Simulation summary

hybrid DFT (HSE06) predicts that BrCa2N2 (C2/c, no. 15) has a theoretical bandgap energy of 0.00 eV.
DFT (PBEsol) predicts that the (001) surface of Ni4InSn6 (I-42m) (4.7 Å film) has a γ_surf of 0.93 J/m2.
DFT (r2SCAN) gives Sc3Zr5N8 (R-3m) an electron–phonon coupling constant λ of 0.61, a percentage of the electron-phonon coupling constant λ from the three lowest branches of 9 %, a superconducting transition temperature of 6.3 K, a T_c (anisotropic) of 6.7 K, a superconducting transition temperature from the McMillan formula of 7.0 K and an Allen–Dynes T_c of 7.2 K.
r²SCAN+rVV10 gives Bi6Se13Sr4 (P2_1/m, no. 11) a m_h* along b of 0.21 m0, a hole effective mass along the a axis of 0.30 m0 and an effective mass of holes in the c direction of 3.6 m0.
r²SCAN+rVV10 shifted to the HSE06 gap gives Cs4NdPm3Se8 (R-3m, no. 166) (remark: 4f levels left out) a theoretical absorption onset energy minus bandgap of 0.53 eV, a direct absorption onset at α = 10 μm⁻¹ of 3.20 eV, a direct optical absorption coefficient α at λ = 589 nm of 0.00 per μm and an ideal solar cell efficiency η (thickness L = 0.5 μm, direct absorption) of 3.0 %.
r²SCAN+rVV10 predicts that C18H6Ca3O12 (R-3, no. 148) has a splitting of the top two valence bands of 0.00 eV.
hybrid DFT (HSE06) predicts that ordered GeSe0.25Te0.75 (Cm, no. 8) has a smallest first-neighbour distance of selenium of 2.610 Å and a first-shell Se bond distance (max.) of 2.658 Å.
DFT (r2SCAN) gives amorphous Al75B15Si10 oxide (remark: a learned potential made the glass) an ε_s of 7.359.
DFT (r2SCAN) predicts that Ti3PdO (Cmcm) has an ω_p of 2.88 eV, a Fermi-surface rms average of v_F of 2.48 ×10⁵ m/s, an electrical resistivity times electron MFP of 15.6 ×10⁻¹⁶ Ω m², a ħω_p,min of 2.18 eV, a maximum plasma frequency of 3.42 eV and a best-axis ρλ of 11.8 ×10⁻¹⁶ Ω m².
DFT (r2SCAN) gives Al6Ba2CuPd (R-3m, no. 166) a R at λ = 450 nm of 57 %, a R at λ = 550 nm of 58 %, a R at λ = 633 nm of 54 % and a R at λ = 650 nm of 54 %.
r²SCAN+U gives CoO14S2Tb2Te2 (P-1, no. 2) (remark: 4f levels left out) an energy above the hull (EAH) of 0.0 meV atom⁻¹, a calculated density of 5.31 g/cc, a net magnetic moment excluding 4f moments of 3 μB per formula unit and a spin-orbit-corrected formation energy per atom of -2.142 eV per atom.
PET-OMat-S (machine-learned potential) gives Ag3IrPt4 (P3m1, no. 156) an enthalpy of formation of 0.09 eV per atom.